First-principles data

Task: estimate the DFT-LDA result for AuCu2Y3 (P-3m1, trigonal) (remark: doubtful: it includes the strain energy of another functional's geometry).
Answer: E_f -0.43 eV/atom